Calculated properties

aluminium tantalate (AlTaO4) (space group #60)
functional: r2SCAN meta-GGA
heat capacity per unit mass at 300 K: 0.388 kJ/(kg K)

Mg2SnSiN4 (space group #121)
functional: r2SCAN meta-GGA
heat capacity per unit mass at 300 K: 0.534 kJ/(kg K)